Calculated properties

Q: What does r2SCAN give for Be2Cu2Rh in P4/mmm?
A: The cell volume V (Z = 2) is 104.2 Å³ and the volume per atom is 10.42 Å³.

Task: estimate the r2SCAN result for Zn3CdSe4 in Amm2.
Answer: cell volume V 406.9 Å³ and number of formula units Z 2